At the BLYP level, SrLa2TiO6 (space group R32) shows a unit cell volume (hexagonal axes, Z = 3) of 558.2 Å³ and a volume per atom of 18.61 Å³.

At the r²SCAN+rVV10 level, rhombohedral AcHICl (space group R3m, No. 160) shows a cell volume V (hexagonal axes) of 341.4 Å³ and a number of formula units Z of 3.